formula & symmetry & system & method & remark & result \\
\hline
monoclinic tin(II) monofluorophosphate & P2_1/c & F self-interstitial & r2SCAN+rVV10 with HSE06 band edges & - & transition level (-1/+1) above E_v 1.62 eV; transition level (-1/+1) below E_c 2.84 eV \\
cubic strontium calcium oxide SrCa3O4 & Pm-3m & vacant O site, Wyck. 3d, x/a = 0.5, y/b = 0, z/c = 0 & DD-RSH-CAM & further charges may be stable & double donor level (+1/+2) above E_v 3.15 eV; double donor level (+1/+2) below E_c 3.61 eV; donor level (0/+1) above E_v 4.87 eV; donor level (0/+1) below E_c 1.90 eV \\
trigonal La2O2S(0001) covered by trigonal La2O2Se(0001), lattice match 3 & - & - & r2SCAN+rVV10 & - & work of separation per unit area 2.06 J m⁻²; d_min (film–substrate) 2.42 angstrom; interface dipole potential step ΔV 0.0412 eV \\
cubic strontium titanium lead oxide SrTiPb2O6 & F-43m & - & SevenNet-0 (machine-learned potential) & - & atomic volume 14 Å³/atom \\
trigonal lithium calcium yttrium bromide LiCaYBr6 & P-31c & Ca antisite on the Li site & r2SCAN+rVV10 with HSE06 band edges & further charges may be stable & emission FWHM at room temperature for hole capture in charge state 0 0.48 eV \\
orthorhombic manganese molybdenum nitride MnMoN2 & Pbcm & - & r2SCAN and PBEsol+U & - & highest polar longitudinal optical phonon frequency 667 cm⁻¹ \\
cubic intermetallic MnPdAuIn & F-43m & - & r2SCAN meta-GGA & - & lightness in the CIE L*a*b* color space 76; a* 23; CIE b* 20; C*_ab 30 \\
Sc2OI3 & C2/m & - & r2SCAN+rVV10 & - & splitting of the top two valence bands 1.84 eV \\